Computed values

formula & space group & system & functional & remark & result \\
\hline
tetragonal BSi2P & No. 122 & under 8 GPa & PET-OMAD-S (machine-learned potential) & - & volume 14.2 Å³ per atom \\
Sr3NiRh2O9 & P-3m1 & - & r²SCAN & - & mean field temperature 815 K; Curie Weiss temperature 779 K; magnon bandwidth 435 meV \\
scheelite-type SrZnF4 & - & Li incorporated on the Sr sublattice & r2SCAN with HSE06 band edges & - & transition level above valence band (+1/0) 0.89 eV; transition level below conduction band (+1/0) 6.71 eV; transition level above valence band (0/-1) 0.96 eV; transition level below conduction band (0/-1) 6.64 eV \\
monoclinic MgH4O2Cl2 & No. 12 & - & r2SCAN+D3(BJ) & - & static permittivity 5.8 \\
SrO (100) on an AgInSe2 (101) substrate & - & - & r2SCAN+rVV10 & - & work of separation 0.485 J/m²; shortest distance across 2.23 Å; interface dipole -1.71 eV \\
rhombohedral ErY3S6 & No. 148 & - & r2SCAN+rVV10 & 4f levels left out & energy above hull 36 meV/atom; density 4.11 g/cm³ \\
rhombohedral Pd5Ge & No. 155 & same cell size and shape as Pd5Sn & PET-OMat-S (machine-learned potential) & - & lowest optical phonon at the zone centre (negative if imaginary) -32.55 cm⁻¹ \\
monoclinic LaMnOTe2 & No. 12 & - & r²SCAN & - & log moment slope with log volume 0.43; hydrostatic bulk modulus 52.0 GPa \\